With PBEsol, we obtain for RbIBr$_{2}$ (R$\bar{3}$m) (ε_[0001] = -1.2%, uniaxial) a cell volume per atom of 53.1 Å^3/atom.

Calculations on Co$_{4}$NiRhIr$_{2}$ (P4/mmm) with r²SCAN yield a colour parameter L* of 84, a color coordinate a* of 2, a CIE 1976 b* coordinate of 2 and a CIELAB chroma C* of 2.

With r2SCAN + spin-orbit coupling, we obtain for conduction-band electrons in LiCa$_{4}$B$_{3}$N$_{6}$ (Im$\bar{3}$m) a 300 K Seebeck coefficient when doped to 1e+18 carriers per cubic centimeter of -383 μV/K, a 300 K Seebeck coefficient when doped to 1e+19 carriers per cubic centimeter of -194 μV/K and a 300 K Seebeck coefficient when doped to 1e+20 carriers per cubic centimeter of -60 μV/K.

With HSE06, we obtain for Cu$_{2}$CoI$_{4}$ (Fmm2) (+2.25% (001) biaxial strain, out-of-plane dimension fixed) a calculated bandgap energy of 2.45 eV.

With r2SCAN+rVV10, we obtain for chalcopyrite ZnSnSb$_{2}$(101) grown on orthorhombic CaSO$_{4}$(100) a work of separation of 0.31 J m-2, a minimum atom–atom distance between film and substrate of 2.17 Å and an interfacial dipole energy of 0.04 eV.

With r²SCAN, we obtain for Y$_{2}$O$_{2}$(SO$_{4}$) (C2/c) a static dielectric constant ε$_{0}$ of 13.3.

With r2SCAN+rVV10, we obtain for BaAgBi2 (P4/nmm) a width of the hyperbolic region of 0.43 eV and an average interband ε₂ between 800 and 2500 nm of 14.

Calculations on FeBPO$_{4}$(OH)$_{2}$ (P3$_{2}$21) with r2SCAN+U yield a Bader partial charge averaged over Fe sites of 1.56 e, a Bader partial charge averaged over H sites of 0.62 e, a Bader partial charge averaged over B sites of 2.46 e, a Bader partial charge averaged over P sites of 3.89 e and a Bader partial charge averaged over O sites of -1.53 e.

With r2SCAN+rVV10, we obtain for Sc2HfTe4 (C2/m) a Fermi-level DOS projected onto Sc 3d orbitals (per eV per Sc atom) of 0.41, a Fermi-level DOS projected onto Hf 5d orbitals (per eV per Hf atom) of 0.51, a Fermi-level DOS projected onto Te 5s orbitals (per eV per Te atom) of 0.001 and a Fermi-level DOS projected onto Te 5p orbitals (per eV per Te atom) of 0.042.

Calculations on In$_{5}$AtBr$_{4}$ (C2/m) with r2SCAN+rVV10 yield a ΔH$_{f}$ of -0.61 eV atom⁻¹.

Calculations on ScAuSn (P$\bar{6}$m2) with WC yield a calculated bandgap energy of 0.00 eV.

With r2SCAN+rVV10, we obtain for Tl3Mg2UTe6 (#12) a 44 component of the elastic stiffness tensor in Voigt notation of 24.5 GPa, a 55 component of the elastic stiffness tensor in Voigt notation of 24.1 GPa, a 66 component of the elastic stiffness tensor in Voigt notation of 16.1 GPa, a 15 component of the elastic stiffness tensor in Voigt notation of -8.7 GPa, a 25 component of the elastic stiffness tensor in Voigt notation of 8.0 GPa and a 35 component of the elastic stiffness tensor in Voigt notation of 0.1 GPa.

Calculations on NaBaCaAgBr$_{6}$ (R3) with PBEsol yield a B$_{0}$ of 23 GPa.

Calculations on Hf$_{2}$GaC (R$\bar{3}$m) ([11$\bar{2}$0] axis strained by +1.5%, remaining dimensions unchanged) with r²SCAN yield a lowest zone-centre optic mode frequency (negative when imaginary) of 115.1 cm⁻¹.

With dielectric-dependent PBE0, we obtain for the ML WS$_{2}$–amorphous Zr$_{0.4}$Ge$_{0.6}$O$_{2}$ interface (remark: a learned potential made the glass; this method failed its lab check) a calculated insulator bandgap E$_{g}$ of 6.335 eV.

With r2SCAN+rVV10, we obtain for Ba$_{2}$AuSe (Cmcm) a main component V$_{zz}$ of the EFG tensor at Se of 0.99 ×10²¹ V/m² and an asymmetry parameter η of the Se EFG tensor of 0.57.